First-principles data

Crystal, Symmetry, lab value, Method, Result
TiOSe, #166, -, r²SCAN+rVV10, density 5.13 g/cm³; energy above competing phases 68 meV/atom; cohesive energy 5.76 eV/atom
NaLiWO4, Imma, -, DFT (r2SCAN), density 5.41 g/cm³; energy above competing phases 31 meV/atom; cohesive energy 5.49 eV/atom
Y4B7C9, #6, -, DFT (PBE), density 4.30 g/cm³; energy above competing phases 16 meV/atom; cohesive energy 6.96 eV/atom; states at Fermi level 0.21 per eV per atom
LiMnP, P4/nmm, "density = 3.05 g/cm³ (LiMnP type, measured density)", DFT (r2SCAN), density 3.26 g/cm³; cohesive energy 3.49 eV/atom
zinc-blende InSb, F-43m, "density = 5.78 g/cm³ (300 K), cohesive energy = 2.8 eV per atom (zincblende)", r²SCAN+rVV10, density 5.67 g/cm³; energy above competing phases -183 meV/atom; cohesive energy 2.92 eV/atom
Li2BeTiO4, #20, -, DFT (r2SCAN), density 2.79 g/cm³; cohesive energy 5.71 eV/atom
α-MgPd3, -, -, DFT (r2SCAN), density 9.39 g/cm³; energy above competing phases -9 meV/atom; cohesive energy 3.97 eV/atom; states at Fermi level 0.94 per eV per atom
Rh4SnB2, #140, -, DFT (r2SCAN), density 9.50 g/cm³; energy above competing phases 99 meV/atom; cohesive energy 5.69 eV/atom; states at Fermi level 0.39 per eV per atom
Mg2Hf2CuP4, #187, -, DFT (r2SCAN), density 6.22 g/cm³; energy above competing phases 58 meV/atom; cohesive energy 4.66 eV/atom; states at Fermi level 0.27 per eV per atom
BaTcSi, #129, -, DFT (PBE), density 4.86 g/cm³; cohesive energy 4.75 eV/atom; states at Fermi level 1.29 per eV per atom
RbBeBr3, #160, -, DFT (r2SCAN), density 3.28 g/cm³; energy above competing phases 43 meV/atom; cohesive energy 3.21 eV/atom
SrSiB2O6, #1, -, DFT (r2SCAN), density 3.75 g/cm³; energy above competing phases 59 meV/atom; cohesive energy 6.50 eV/atom
NiSe2, #2, "NiSe2 (pyrite, Pa-3): density = 6.72 g/cm³ (powder, 298 K, pycnometry)", r²SCAN+rVV10, density 6.32 g/cm³; cohesive energy 3.72 eV/atom; states at Fermi level 0.399 per eV per atom
LiGa2, Immm, -, DFT (r2SCAN), density 4.74 g/cm³; cohesive energy 2.68 eV/atom; states at Fermi level 0.275 per eV per atom
Ag7Ni2Cl11, #12, -, r²SCAN+U, density 4.87 g/cm³; energy above competing phases 49 meV/atom
YCu6O8Cl, #225, -, DFT (r2SCAN), density 5.44 g/cm³; energy above competing phases -27 meV/atom; cohesive energy 4.50 eV/atom; states at Fermi level 0.20 per eV per atom
YGa2Ge2, #166, -, DFT (r2SCAN), density 5.76 g/cm³; energy above competing phases 29 meV/atom; cohesive energy 3.95 eV/atom; states at Fermi level 0.22 per eV per atom
LiNiGe2, Cmcm, -, DFT (PBE), density 5.80 g/cm³; energy above competing phases -8 meV/atom; cohesive energy 3.76 eV/atom; states at Fermi level 0.31 per eV per atom
Cs3Fe4(PO4)4, #81, -, DFT (r2SCAN), density 3.36 g/cm³; energy above competing phases 65 meV/atom; cohesive energy 5.07 eV/atom; states at Fermi level 0.47 per eV per atom
TlSeH, P4/nmm, -, DFT (r2SCAN), density 6.40 g/cm³; energy above competing phases 60 meV/atom; cohesive energy 2.51 eV/atom
MoBS3, P-3m1, -, r²SCAN+D4, density 4.01 g/cm³; energy above competing phases 19 meV/atom
YMnSi, #129, -, DFT (r2SCAN), density 4.93 g/cm³; energy above competing phases -22 meV/atom; cohesive energy 4.68 eV/atom; states at Fermi level 0.38 per eV per atom
Hf5Rh4Au2Sn6, #8, -, DFT (r2SCAN), density 10.58 g/cm³; cohesive energy 5.29 eV/atom; states at Fermi level 0.666 per eV per atom
LiBrF2, C2/m, -, r²SCAN+rVV10, density 3.73 g/cm³; energy above competing phases 143 meV/atom; cohesive energy 3.01 eV/atom
SrLaTiO4, #12, -, DFT (r2SCAN), density 5.80 g/cm³; energy above competing phases 23 meV/atom; cohesive energy 6.49 eV/atom; states at Fermi level 0.21 per eV per atom
PrCo2Ge2, #139, -, DFT (r2SCAN), density 7.94 g/cm³; energy above competing phases -29 meV/atom; states at Fermi level 0.56 per eV per atom
AlInSb2, #115, -, DFT (PBEsol), density 5.026 g/cm³; mean distance to the nearest neighbour 2.716 Å; mean distance from Al to its 4 nearest neighbours 2.687 Å; mean distance from In to its 4 nearest neighbours 2.805 Å
PdPtSi, #62, -, DFT (r2SCAN), density 12.57 g/cm³; energy above competing phases -22 meV/atom; cohesive energy 5.56 eV/atom; states at Fermi level 0.18 per eV per atom
U3Ir4Ge4, #8, -, DFT (r2SCAN), density 14.24 g/cm³; energy above competing phases 100 meV/atom; cohesive energy 6.10 eV/atom; states at Fermi level 0.67 per eV per atom
SrGaHfN3, Cmcm, -, r²SCAN+rVV10, density 7.42 g/cm³; cohesive energy 5.51 eV/atom
LaGeSb, #63, -, DFT (r2SCAN), density 6.73 g/cm³; energy above competing phases 94 meV/atom; cohesive energy 4.38 eV/atom; states at Fermi level 0.29 per eV per atom
NiMnS2, P3m1, -, DFT (r2SCAN), density 4.46 g/cm³; cohesive energy 4.13 eV/atom; states at Fermi level 0.53 per eV per atom